Computed values

| Compound | Symmetry | Functional | Result |
|---|---|---|---|
| VO₂ | C2 | hybrid DFT (HSE06) | cell volume V 273.1 Å³; number of atoms in the cell 24 |
| RuNi₂Ge | Fm3̄m | SCAN | unit cell volume 191.5 Å³; number of formula units Z 4 |
| PbBi₂SnO₆ | R3 | DFT (PBEsol) | cell volume V (hexagonal axes) 469.8 Å³; number of atoms in the cell 30; volume per atom 15.66 Å³ |
| HfGeO₄ | P2₁/c | DFT (PBE) | unit cell volume 134.2 Å³; number of formula units Z 2 |
| c-Zr₃N₄ | - | DFT (PBEsol) | unit-cell volume 301.0 Å³; number of formula units Z 4; volume per atom 10.75 Å³ |
| WN2 | Fd-3m | DFT (PBEsol) | unit cell volume 615.3 Å³; number of atoms in the cell 24; volume per atom 25.64 Å³ |
| HfTe₃ | P2₁/m | rev-vdW-DF2 | unit-cell volume (Z = 2) 230.6 Å³; volume per atom 28.83 Å³ |
| GaP | R-3m | DFT-LDA | conventional cell volume (hexagonal axes) 237.1 Å³; number of formula units Z 6; volume per atom 19.76 Å³ |
| K₃DySb₂O₆ | P3̄m1 | DFT (r2SCAN) | volume of the conventional unit cell 224.5 Å³; number of atoms in the cell 12 |
| Hf₃TiO₈ | Immm | MACE-MPA-0 (machine-learned potential) | volume of the unit cell 293.1 Å³; number of formula units Z 2; volume per atom 12.21 Å³ |
| wurtzite ZnSe | P63mc | DFT-LDA | volume of the unit cell 86.32 Å³; number of formula units Z 2 |
| YCoFeSi₂ | I4̄m2 | LAK | unit cell volume (10 atoms) 148.9 Å³ |
| GeSc4STe6 | P-3m1 | r2SCAN+rVV10+SOC | unit cell volume 333.8 Å³; number of formula units Z 1 |
| ZrRhCuSn | F4̄3m | MACE-MPA-0 (machine-learned potential) | unit cell volume 273.4 Å³; number of atoms in the cell 16 |
| Ag₂PtBr₄ | Cmce | r2SCAN+rVV10 | cell volume (28 atoms) 731.9 Å³ |
| NaNb₄O₅F | P4/mmm | DFT (r2SCAN) | cell volume (Z = 1) 142.1 Å³; volume per atom 12.92 Å³ |
| Ti₅Al₁₁ | P4mm | PET-OMAD-S (machine-learned potential) | unit-cell volume 248.2 Å³; number of formula units Z 1 |
| Ta2O5 | Pmmn | SevenNet-0 (machine-learned potential) | unit cell volume 198.2 Å³; number of formula units Z 2 |
| CuAlSiSe₄ | I4̄ | DFT (r2SCAN) | cell volume V (Z = 2) 325.6 Å³ |
| RbKHfO₂(O₂) | Pca2₁ | DFT (r2SCAN) | unit cell volume 478.5 Å³; number of formula units Z 4 |
| Tl2PdHgBr6 | C2/m | DFT (PBEsol) | unit cell volume (Z = 2) 623.8 Å³ |
| FeAu₂Ni | P4/mmm | DFT (PBE) | cell volume (4 atoms) 58.98 Å³; volume per atom 14.74 Å³ |
| L21 TiFe₂Si | - | PET-OMat-S (machine-learned potential) | unit-cell volume (Z = 4) 183.8 Å³ |
| Mg₂TeO₅ | Cmcm | GAM | unit cell volume (32 atoms) 399.5 Å³ |
| CuS | P4₂/mmc | PBE+D4 | unit cell volume 71.05 Å³; number of atoms in the cell 4; volume per atom 17.76 Å³ |
| Zr₂VS₂Se₄ | P3m1 | r2SCAN+D3(BJ) | unit cell volume 206.0 Å³; number of formula units Z 1 |
| WRu₂Cu | Ama2 | r2SCAN+SOC | conventional cell volume (Z = 4) 217.5 Å³; volume per atom 13.59 Å³ |
| MnP-type MoAs | Pnma | HSEsol | unit cell volume (Z = 4) 124.5 Å³ |
| Sb₃AsS₆ | Pmc2₁ | r2SCAN+rVV10 | unit cell volume 480.2 Å³; number of atoms in the cell 20; volume per atom 24.01 Å³ |
| RbInH₂ | Cmcm | DFT (r2SCAN) | cell volume (16 atoms) 380.6 Å³ |
| BaSrTiRuO6 | F-43m | DFT (r2SCAN) | unit cell volume 496.1 Å³; number of atoms in the cell 40 |
| Bi2TeSI2 | Pmn21 | HSE06+D3 | cell volume (12 atoms) 381.2 Å³ |